Calculated properties

| Compound | Symmetry | Case | Functional | Remark | Result |
|---|---|---|---|---|---|
| melilite-type Eu$_{2}$MnSi$_{2}$O$_{7}$ | - | - | r2SCAN+U | - | mean phonon frequency (Eu) 92 cm-1; mean phonon frequency (Mn) 206 cm-1; mean phonon frequency (Si) 581 cm-1; mean phonon frequency (O) 461 cm-1 |
| NaPbCoH$_{6}$ | Cm | - | r2SCANh | - | calculated band gap 2.5 eV |
| YAuZnAl2 | I4mm | - | DFT-PBEsol | - | energy of formation -0.6 eV/atom |
| Pd$_{3}$PtSb$_{2}$ | Cmc2$_{1}$ | - | DFT-r2SCAN | - | resistivity times mean free path along worst axis 32.5 ×10⁻¹⁶ Ω m² |
| Rb2Ca2AsSb | P4mm | - | PET-MAD-S 1.6 (machine-learned potential) | - | shear modulus (Hill average) 12.00 GPa; Young's modulus (Hill average) 30.17 GPa; elastic constant C11 45.37 GPa; elastic constant C12 3.39 GPa; elastic constant C13 14.25 GPa; elastic constant C33 32.20 GPa |
| Zr$_{2}$S | P6$_{3}$/mmc | - | DFT-r2SCAN | - | volume 20 Å³/atom |
| monoclinic HfO$_{2}$ | P2$_{1}$/c | nitrogen-on-oxygen substitution, atomic position 4e: 0.43, 0.17, 0.66 | DFT-HSE06 | - | zero phonon line (electron capture at charge 0) 3.59 eV; relaxation energy (electron capture at charge 0) 1.32 eV; mean phonon energy (electron capture at charge 0) 50 meV; lower bound on the Huang Rhys factor (electron capture at charge 0) 26.4; classical barrier to nonradiative capture (electron capture at charge 0) 0.97 eV; emission peak if radiative (electron capture at charge 0) 2.26 eV |
| C$_{13}$H$_{13}$F$_{3}$N$_{2}$O$_{4}$S | P$\bar{1}$ | - | r2SCAN+rVV10 shifted to the HSE06 gap | - | refractive index at 589 nm (nearly perpendicular to the ac plane) 1.57; refractive index at 589 nm (at 10° from a) 1.80; refractive index at 589 nm (at 9° from c) 1.89 |
| LaMgGe2 | Pnma | - | DFT-r2SCAN | - | wavelength (dip in reflectance) 570 nm; reflectance (dip in reflectance) 45 % |
| CaCr2O4 | Pnma | - | r2SCAN+U | - | isochoric specific heat at 298 K 0.618 J/(g K) |
| TaOs2 | I41/amd | - | DFT-PBEsol | - | density 20.57 g/cm³; energy above competing phases 14 meV/atom; states at Fermi level 0.72 per eV per atom |
| Rh$_{2}$FeSn | I4/mmm | - | r2SCAN0 | - | energy of formation -0.7 eV/atom |
| Rb$_{2}$CrCl$_{4}$F$_{2}$ | Fmmm | - | r2SCAN+U+rVV10 | - | Neel temperature 3.1 K; mean field temperature 5.1 K; Curie Weiss temperature -5.5 K; magnon bandwidth 1.4 meV; fastest magnon speed 1.0 km/s; slowest magnon speed 0.19 km/s |
| MgAuPtAl | F$\bar{4}$3m | - | DFT-HSE06 | - | calculated band gap 0.0 eV |
| PdZrF$_{6}$ | P$\bar{3}$1c | - | DFT-HSE06 | - | calculated band gap 4.4 eV |
| V$_{7}$Ni | Pm$\bar{3}$ | - | DFT-r2SCAN | the magnetic order is undecided | largest atomic moment 0.14 μB; magnetisation 0.15 T; size of the spin polarisation at Fermi level 4 %; lead of parallel spins over the best other order 1 meV per magnetic atom |
| MgHf$_{2}$ | I4/mmm | - | DFT-r2SCAN | - | resistivity times mean free path along worst axis 49.0 ×10⁻¹⁶ Ω m² |
| La9Co2Sn3 | P-3m1 | - | DFT-r2SCAN | - | bulk modulus 42 GPa |
| Ag$_{2}$Cr$_{2}$SiS$_{6}$ | C2/m | - | DFT-r2SCAN | - | Curie Weiss temperature -133 K |
| Mg$_{4}$AuSn | R$\bar{3}$m | - | DFT-r2SCAN | - | absorption of a small sphere in water (400 to 700 nm) 18 μm²/μm³; absorption of a small sphere in water (700 to 1350 nm) 6.4 μm²/μm³ |
| CuZn$_{2}$AlSe$_{4}$ | I$\bar{4}$2m | - | r2SCAN shifted to the HSE06 gap | - | refractive index at long wavelengths 2.48; electronic permittivity 6.15; refractive index at 589 nm 2.66; birefringence at long wavelengths 0.005; birefringence at 589 nm 0.012; onset of direct absorption at 1 per μm 2.36 eV |
| MoMn$_{2}$P$_{12}$ | C2/c | at 300 kelvin | DFT-r2SCAN | - | lattice thermal conductivity 29 W/(m K); isotopically pure lattice thermal conductivity 30 W/(m K); lattice thermal conductivity in 100 nm grains 14 W/(m K); lattice thermal diffusivity 13 mm²/s; isochoric heat capacity 2.31 MJ/(m³ K); heat capacity weighted anharmonic linewidth percent of frequency 0.19 |
| BaPt$_{2}$Cd$_{4}$ | P4$_{2}$/mnm | - | DFT-r2SCAN | - | interband ε2 (0.5 eV) 36; interband ε2 (0.75 eV) 26; interband ε2 (1 eV) 26; interband ε2 (1.25 eV) 23; interband ε2 (1.5 eV) 20; interband ε2 (2 eV) 16 |
| Tb3Al | Pm-3m | - | DFT-r2SCAN | - | reflectance (450 nm) 51 %; reflectance (550 nm) 62 %; reflectance (633 nm) 69 %; reflectance (650 nm) 69 % |